hexagonal WSi2 (space group P6222), +2% uniaxial strain along [0001], other dimensions held by M06-2X => onset of the high-absorption region (α ≥ 10/μm) 3.482 eV, R(589 nm) 37.81 %, optical constant n at 589 nm 4.194, imaginary part of the refractive index at 589 nm 0.000, optical constant n at 193 nm 4.222, imaginary part of the refractive index at 193 nm 2.473 [expt.: unstrained WSi2 (C11b, I4/mmm): refractive index = 1.159 (single crystal, at 193.7 nm, in the basal plane, reflectivity and ellipsometry)]
rhombohedral Li₄BaSb₂ (space group R3̄m, no. 166), +4.5% shear strain between [0001] and [11-20] by DFT-PBEsol => onset of the high-absorption region (α ≥ 10/μm) 1.486 eV, R(589 nm) 38.46 %, optical constant n at 589 nm 3.704, imaginary part of the refractive index at 589 nm 1.396, optical constant n at 193 nm 0.823, imaginary part of the refractive index at 193 nm 1.793
orthorhombic HAlS₂ (space group Pmn2₁, no. 31) by r2SCAN+D3(BJ) => onset of the high-absorption region (α ≥ 10/μm) 4.860 eV, optical constant n at 193 nm 2.728, imaginary part of the refractive index at 193 nm 1.284
monoclinic PbZnCdO₄ (space group P2/m, no. 10) by DFT (r2SCAN) => onset of the high-absorption region (α ≥ 10/μm) 2.341 eV, R(589 nm) 18.82 %, optical constant n at 589 nm 2.463, imaginary part of the refractive index at 589 nm 0.378, optical constant n at 193 nm 2.079, imaginary part of the refractive index at 193 nm 0.923